MgAgAu4Zn2 (R-3m) by DFT-r2SCAN => Re εr at 633 nm wavelength -15, imaginary permittivity ε″ at 633 nm 10
alpha-MgH2 by DFT-PBEsol (remark: doubtful) => average linear thermal expansion coefficient at 300 K 3.889 ×10⁻⁶ K⁻¹, in-plane (⊥ c) coefficient of linear thermal expansion at 300 K 2.140 ×10⁻⁶ K⁻¹, c-axis coefficient of thermal expansion (CTE) at 300 K 7.389 ×10⁻⁶ K⁻¹, Gruneisen gamma at 300 K 0.297
TbCo3B2 (P6/mmm) by DFT-r2SCAN => free-carrier plasma energy without interband screening 3.04 eV, lowest volume plasmon energy Ep 13.79 eV, localized surface plasmon resonance quality factor −ε1/ε2 at 633 nm 0.01, αs (opaque sample) 44 %, visible transmittance T_vis at a film thickness of 10 nm 24 %, average interband ε₂ between 800 and 2500 nm 34
O-terminated diamond (001) covered by Al by r2SCAN with HSE06 band edges (remark: this method failed its lab check) => Schottky barrier to the conduction band 2.69 eV, Schottky barrier to the valence band 2.61 eV